Calculated properties

At the r²SCAN level, orthorhombic CaYAu4 (Amm2) shows a lightness (L*) of 82, a redness (a*) of -6, a b* (CIELAB color) of 14 and a C*_ab of 15.

According to r²SCAN, rhombohedral tristrontium dinitride (R-3) has a lightness (L*) of 57, a redness (a*) of 1, a b* (CIELAB color) of -2 and a C*_ab of 2.